Calculations on tetragonal ZnCoMn2 [P4/mmm] with DFT-r2SCAN yield an energy by which FM order is favored over the best competing order of -15 meV per magnetic atom.